Compound, Case, Method, Sommerfeld coefficient [mJ/(mol K²)]
V2FePt3, "thin film exposing the (010) face, about 11 Å thick ({110} on the underlying tetragonal axes), with Ni for the outermost Pt", PBEsol+DMFT, 35.658